[r2SCAN] Co2O(SO4) [C2/m]: ρ = 4.29 g/cm^3, formation energy with respect to competing phases = 105 meV/atom, cohesion energy = 4.60 eV/atom